Simulation summary

r²SCAN gives La3Y4 (I4/mmm, No. 139) a total spin moment per formula unit of 0.00 μB. r²SCAN predicts that MnPbSTe (R3m) (remark: not the ground state) has a total spin moment of 5.0 μB per formula unit. GGA-PBEsol gives ScCoSi (P-62m, No. 189) a magnetic moment of 0.00 μB per formula unit. r2SCAN+rVV10 gives K2AcClF4 (P4/mmm, No. 123) a total magnetic moment of 0.00 μB per formula unit. r²SCAN gives LaTiSbO6 (P312, No. 149) a total magnetic moment per formula unit of 0.00 μB. r²SCAN predicts that CuAl2-type CuIn2 (I4/mcm, No. 140) has a net moment per formula unit of 0.00 μB. r2SCAN+rVV10 predicts that rubidium calcium chloride (RbCaCl3) (P4/mmm, No. 123) has a net magnetic moment of 0.00 μB/formula unit. r²SCAN gives Tm2Ir2Cu (Immm, No. 71) (remark: 4f moments left out) a total magnetic moment per formula unit of 0.00 μB.